DFT results

MnCuBi intermetallic (P4/nmm) was studied in r2SCAN, where its cell volume V equals 117.4 Å³ and its number of formula units Z equals 2.
Within r²SCAN+rVV10, delafossite AgScO$_{2}$ (R$\bar{3}$m) is found to have a unit cell volume (hexagonal axes, Z = 3) of 163.7 Å³.